DFT results

Formula	Space group	Functional	Remark	Energy of mixing ΔE_mix (reference states: ZrAu and ScAu, both in space group P4/nmm) [meV/atom]
Zr3ScAu4	I4mm	r2SCAN	doubtful: the cell and its end members may not have kept one structure	14.58